| Formula | Space group | Case | Functional | Remark | Result | measured |
|---|---|---|---|---|---|---|
| Al5P4As | #82 | at 1.5 GPa | r2SCAN | - | lowest optical phonon at the zone centre (negative if imaginary) 147.9 cm⁻¹; mean lattice thermal conductivity at 300 K 50.68 W/(m K); lattice thermal conductivity across the c axis at 300 K 50.60 W/(m K); lattice thermal conductivity along the c axis at 300 K 50.84 W/(m K); mean lattice thermal conductivity at 300 K with a single isotope of each element 50.68 W/(m K) | - |
| HoSbO4 | #2 | - | G₀W₀@r2SCAN | 4f levels left out | computed band gap by G0W0 4.98 eV | - |
| Mg4NiGa | I422 | - | HSE06 | - | lowest optical phonon at the zone centre (negative if imaginary) 114.4 cm⁻¹ | - |
| Y2RuGaC | #123 | - | r2SCAN | - | unscreened plasma energy of free electrons 4.44 eV; least unscreened plasma energy over polarisations 4.03 eV; lowest plasmon 15.62 eV; sunlight absorbed by an opaque piece 45 %; daylight through a 10 nm film 23 %; width of hyperbolic range 0.00 eV | - |
| Ga4Te3Se3 | #1 | - | r2SCAN | - | static permittivity 11 | - |
| Sr2Mg6IrPt | #225 | - | r2SCAN | - | permittivity at 633 nm (ε1) 6.4; permittivity at 633 nm (ε2) 16 | - |
| amorphous Sb44Te56 | - | - | r2SCAN+rVV10 | a learned potential made the glass | electronic dielectric constant 22.5; static dielectric constant 53.7 | - |
| Ba3Nb2MoO9 | P-3m1 | - | r2SCAN+U | - | energy of formation -3.1 eV/atom | - |
| Zr2O | #141 | - | r2SCAN | - | energy of formation -1.9 eV/atom | - |
| chalcopyrite GaAlAs2 | #122 | Mg_Al center, in the growth that favours it most | r2SCAN with HSE06 band edges | further charges may be stable | formation energy with Fermi level at valence band top (charge -1) 1.28 eV | - |
| Fe5CoPd2Ni2 | #123 | +2% biaxial strain in the (001) plane, other dimensions held | HISS | - | net moment 2.0 μB/atom | - |
| orthorhombic perovskite PrInO3 | - | - | r2SCAN | - | static permittivity 20 | - |
| NdRh3C | #221 | hole transport | r2SCAN + SOC | The undoped crystal's own electrons and holes change the coefficient by 10 μV/K or more up to 10²¹ per cm³ at 300 K, up to 10²¹ at 600 K and up to 10²¹ at 900 K, and the second set's often at heavier doping and lower temperature too. Those values, of which some even have their sign reversed, hang on the overlap, and on giving electrons and holes the same relaxation time. r2SCAN can close a real gap. In the DFT code and without spin-orbit coupling, HSE06 gives these bands no gap | Seebeck coefficient at 600 K (doping 1e+18 per cm³) -12 μV/K; Seebeck coefficient at 600 K (doping 1e+19 per cm³) -12 μV/K; Seebeck coefficient at 600 K (doping 1e+20 per cm³) -12 μV/K; Seebeck coefficient at 600 K (doping 1e+21 per cm³) -4 μV/K | - |
| Ca2SeS | #166 | at 600 K | r2SCAN | - | lattice thermal conductivity 4.6 W/(m K); isotopically pure lattice thermal conductivity 4.7 W/(m K); lattice thermal conductivity in 100 nm grains 3.6 W/(m K); lattice thermal diffusivity 2.8 mm²/s; isochoric heat capacity 1.66 MJ/(m³ K); heat capacity weighted anharmonic linewidth percent of frequency 2.3 | - |
| C15H10MnO7 | #15 | - | r2SCAN+rVV10 shifted to the HSE06 gap | - | refractive index at 589 nm (perpendicular to the ab plane) 1.55; refractive index at 589 nm (along b) 1.96; refractive index at 589 nm (along a) 2.24 | - |
| Sc2Se3(001) (Fddd)/CuGaSe2(110) (I-42d) | - | - | r2SCAN+rVV10 | - | work of separation 1.02 J/m²; shortest distance across 2.42 Å; interface dipole -0.336 eV | - |
| Al | - | - | r2SCAN | - | bulk modulus 93 GPa | bulk modulus = 77 GPa (polycrystal, rolled) |
| P63/mmc Zn(0001) on I41/amd ThSiO4(100) | - | - | r2SCAN+rVV10 | this method failed a lab check: work of separation | work of separation 0.645 J/m² | - |
| ScMgZn10 | #47 | - | r2SCAN | - | elastic constant (C11) 192 GPa; elastic constant (C12) 49.2 GPa; elastic constant (C13) 44.0 GPa; elastic constant (C22) 156 GPa; elastic constant (C23) 51.3 GPa; elastic constant (C33) 152 GPa | - |
| C7H13NO4 | #7 | - | r2SCAN+rVV10 | - | hole mass (along b) 3.6 m_e; hole mass (at 4° from c) 9.5 m_e; hole mass (at 4° from the normal to the bc plane) 38 m_e | - |
| Pt2Si(101) (I4/mmm)/GeF2(101) (P212121) Schottky contact | - | - | r2SCAN+rVV10 with HSE06 band edges | this method failed a lab check: a barrier's change between two metals on one substrate | electron barrier 1.48 eV; hole barrier 3.66 eV | - |
| Ca2AlIn3O8 | #6 | - | rMS-RPBEl | - | energy of formation -2.0 eV/atom | - |
| tetragonal perovskite SrHfO3 | - | - | r2SCAN+U, at the ground state's structure | - | estimated depth of Ce³⁺'s 5d level below the conduction band 0.38 eV | - |
| Co3AuAl4 | #123 | - | r2SCAN | - | net spin moment (with spin-orbit coupling) 2.50 μB per formula unit | - |
| HfGeO4 | #65 | - | PBEsol | - | bulk modulus 226 GPa | HfGeO4 (I41/a): bulk modulus = 242 GPa |
| Ru5Pt | #187 | - | MACE-MPA-0 (machine-learned potential) | - | lowest optical phonon at the zone centre (negative if imaginary) 68.75 cm⁻¹ | - |
| LaAu2Al3 | C2/m | - | phonons alone in r2SCAN, at 300 K | - | mean free path of electrons at 300 K in r2SCAN 8.0 nm | - |
| Zn3BeS4 | #121 | V_Zn center, site 2a at 0 0 0 | r2SCAN with HSE06 band edges | - | zero phonon line (electron capture at charge -1) 2.58 eV; relaxation energy (electron capture at charge -1) 0.40 eV; mean phonon energy (electron capture at charge -1) 41 meV; lower bound on the Huang Rhys factor (electron capture at charge -1) 9.7; classical barrier to nonradiative capture (electron capture at charge -1) 3.01 eV; emission peak if radiative (electron capture at charge -1) 2.19 eV | - |
| MgFe3Ru3P4 | #187 | - | r2SCAN | - | states at the Fermi level 0.40 per eV per atom | - |
| HfZr5Al3 | #193 | - | r2SCAN | - | field gradient Vzz (Hf) 1.07 ×10²¹ V/m²; field gradient's asymmetry (Hf) 0.00; quadrupole coupling size (Hf) 87.3 MHz; highest NQR line (Hf) 18.7 MHz; field gradient Vzz (Al) 0.65 ×10²¹ V/m²; field gradient's asymmetry (Al) 0.50 | - |
| Y4Ti3GeO14 | #166 | F_O center, site 18h at 0.14 0.86 0.69, in the growth that favours it most | r2SCAN with HSE06 band edges | further charges may be stable | formation energy with Fermi level in mid gap -0.48 eV | - |
| TlInMo2O8 | #62 | - | r2SCAN + SOC | - | r2SCAN gap with the coupling 4.06 eV | - |